{"compound": "Pt7InBi2P2", "space_group": "I4/mmm", "method": "DFT (r2SCAN)", "Bader partial charge averaged over Pt sites [e]": -0.44, "Bader partial charge averaged over In sites [e]": 1.13, "Bader partial charge averaged over Bi sites [e]": 0.68, "Bader partial charge averaged over P sites [e]": 0.30}
{"compound": "Zr3MnRh2", "space_group": "P4/mmm", "method": "DFT (r2SCAN)", "Bader partial charge averaged over Zr sites [e]": 1.35, "Bader partial charge averaged over Mn sites [e]": -0.84, "Bader partial charge averaged over Rh sites [e]": -1.61}
{"compound": "LiTiCoGe", "space_group": "F-43m", "method": "DFT (r2SCAN)", "Bader partial charge averaged over Li sites [e]": 0.82, "Bader partial charge averaged over Ti sites [e]": 1.23, "Bader partial charge averaged over Co sites [e]": -1.08, "Bader partial charge averaged over Ge sites [e]": -0.96}
{"compound": "YSc3Pd4", "space_group": "P4/mmm", "method": "DFT (r2SCAN)", "Bader partial charge averaged over Y sites [e]": 1.65, "Bader partial charge averaged over Sc sites [e]": 1.59, "Bader partial charge averaged over Pd sites [e]": -1.61}
{"compound": "Y2Ag5Zn12", "space_group": "R-3m", "method": "DFT (r2SCAN)", "Bader partial charge averaged over Y sites [e]": 1.68, "Bader partial charge averaged over Ag sites [e]": -0.40, "Bader partial charge averaged over Zn sites [e]": -0.11}
{"compound": "C16H15CdClN2O2S", "space_group": "P-1", "method": "r2SCAN+rVV10", "Bader partial charge averaged over Cl sites [e]": -0.67}
{"compound": "TlInCl2", "space_group": "Amm2", "method": "r2SCAN+rVV10", "Bader partial charge averaged over Tl sites [e]": 0.69, "Bader partial charge averaged over In sites [e]": 0.77, "Bader partial charge averaged over Cl sites [e]": -0.73}
{"compound": "CuIn4", "space_group": "I4/mmm", "method": "DFT (r2SCAN)", "Bader partial charge averaged over Cu sites [e]": -0.44, "Bader partial charge averaged over In sites [e]": 0.11}
{"compound": "PdCuAs", "space_group": "I4mm", "method": "DFT (r2SCAN)", "Bader partial charge averaged over Pd sites [e]": -0.20, "Bader partial charge averaged over Cu sites [e]": 0.29, "Bader partial charge averaged over As sites [e]": -0.09}
{"compound": "Nb4FeP", "space_group": "P4/mcc", "method": "DFT (r2SCAN)", "Bader partial charge averaged over Nb sites [e]": 0.62, "Bader partial charge averaged over Fe sites [e]": -1.08, "Bader partial charge averaged over P sites [e]": -1.40}
{"compound": "Sr4SBr6", "space_group": "P42/nmc", "method": "r2SCAN+rVV10", "Bader partial charge averaged over Sr sites [e]": 1.59, "Bader partial charge averaged over S sites [e]": -1.50, "Bader partial charge averaged over Br sites [e]": -0.81}
{"compound": "La2Cu2GeSi", "space_group": "P-6m2", "method": "DFT (r2SCAN)", "Bader partial charge averaged over La sites [e]": 1.56, "Bader partial charge averaged over Cu sites [e]": -0.44, "Bader partial charge averaged over Ge sites [e]": -1.14, "Bader partial charge averaged over Si sites [e]": -1.10}
{"compound": "NaCuHf2Se5", "space_group": "Cmcm", "method": "DFT (r2SCAN)", "Bader partial charge averaged over Na sites [e]": 0.88, "Bader partial charge averaged over Cu sites [e]": 0.27, "Bader partial charge averaged over Hf sites [e]": 2.09, "Bader partial charge averaged over Se sites [e]": -1.07}
{"compound": "YTiO3", "space_group": "Cc", "method": "r2SCAN+U", "Bader partial charge averaged over Y sites [e]": 2.24, "Bader partial charge averaged over Ti sites [e]": 1.94, "Bader partial charge averaged over O sites [e]": -1.39}
{"compound": "LiHoSe2", "space_group": "R-3m", "method": "DFT (r2SCAN)", "Bader partial charge averaged over Li sites [e]": 0.91, "Bader partial charge averaged over Ho sites [e]": 1.89, "Bader partial charge averaged over Se sites [e]": -1.40}
{"compound": "La2Ru2I", "space_group": "P63/mmc", "method": "r2SCAN+rVV10", "Bader partial charge averaged over La sites [e]": 1.46, "Bader partial charge averaged over Ru sites [e]": -1.06, "Bader partial charge averaged over I sites [e]": -0.81}
{"compound": "CeNbO4Cl", "space_group": "C2/m", "method": "DFT (r2SCAN)", "Bader partial charge averaged over Ce sites [e]": 2.45, "Bader partial charge averaged over Nb sites [e]": 2.76, "Bader partial charge averaged over O sites [e]": -1.14, "Bader partial charge averaged over Cl sites [e]": -0.65}
{"compound": "Y4PTe2Se", "space_group": "P2/m", "method": "r2SCAN+rVV10", "Bader partial charge averaged over Y sites [e]": 1.70, "Bader partial charge averaged over P sites [e]": -2.23, "Bader partial charge averaged over Te sites [e]": -1.45, "Bader partial charge averaged over Se sites [e]": -1.67}
{"compound": "Rb2TiP2", "space_group": "Ibam", "method": "r2SCAN+rVV10", "Bader partial charge averaged over Rb sites [e]": 0.77, "Bader partial charge averaged over Ti sites [e]": 1.57, "Bader partial charge averaged over P sites [e]": -1.55}
{"compound": "RbK2NaI4", "space_group": "P2/m", "method": "r2SCAN+rVV10", "Bader partial charge averaged over Rb sites [e]": 0.80, "Bader partial charge averaged over K sites [e]": 0.83, "Bader partial charge averaged over Na sites [e]": 0.88, "Bader partial charge averaged over I sites [e]": -0.84}
{"compound": "Rb2PdCrS4", "space_group": "Fddd", "method": "r2SCAN+rVV10", "Bader partial charge averaged over Rb sites [e]": 0.82, "Bader partial charge averaged over Pd sites [e]": 0.18, "Bader partial charge averaged over Cr sites [e]": 1.29, "Bader partial charge averaged over S sites [e]": -0.78}
{"compound": "ZrRhPdAl", "space_group": "F-43m", "method": "DFT (r2SCAN)", "Bader partial charge averaged over Zr sites [e]": 1.73, "Bader partial charge averaged over Rh sites [e]": -1.70, "Bader partial charge averaged over Pd sites [e]": -1.33, "Bader partial charge averaged over Al sites [e]": 1.31}
{"compound": "Cs6Cr2O7", "space_group": "P21/c", "method": "r2SCAN+U", "Bader partial charge averaged over Cs sites [e]": 0.83, "Bader partial charge averaged over Cr sites [e]": 1.92, "Bader partial charge averaged over O sites [e]": -1.26}
{"compound": "Sc4CBi2", "space_group": "I4/mmm", "method": "DFT (r2SCAN)", "Bader partial charge averaged over Sc sites [e]": 1.49, "Bader partial charge averaged over C sites [e]": -2.36, "Bader partial charge averaged over Bi sites [e]": -1.81}